First-principles data

formula & space group & system & theory & result \\
\hline
CsRbSr2P2 & P4mm & - & PBEsol & volume per atom 36.8 Å3/atom \\
monoclinic Ba$_2$AcPaAs$_4$ & P2/m & - & r2SCAN+rVV10 & mean Bader basin volume V$_{Bader}$ of Ba 29.0 Å^3; mean Bader basin volume V$_{Bader}$ of Ac 26.4 Å^3; mean Bader basin volume V$_{Bader}$ of Pa 22.6 Å^3; mean Bader basin volume V$_{Bader}$ of As 37.6 Å^3 \\
rhombohedral Zn$_2$TeSe & R3m & $\mathrm{Te_{Zn}}$, on the 3a site, fractional coordinates 0, 0, 0 & r2SCAN+rVV10 with HSE06 band edges & (+/2+) defect level above the top of the valence band 0.21 eV; (+/2+) defect level below the bottom of the conduction band 1.33 eV; (0/+) defect level above the top of the valence band 0.61 eV; (0/+) defect level below the bottom of the conduction band 0.93 eV; (−/0) defect level above the top of the valence band 0.99 eV; (−/0) defect level below the bottom of the conduction band 0.56 eV \\
triclinic CuTiF$_6$ & P-1 & - & r²SCAN & formation energy -2.98 eV/atom \\